DFT results

orthorhombic Cu2AsTeSe2 (space group #36) | r2SCAN | volume of the conventional unit cell (24 atoms) 577.7 Å³
tetragonal CeNBr (space group #129) | r2SCAN+rVV10 | cell volume 123.4 Å³ | number of formula units Z 2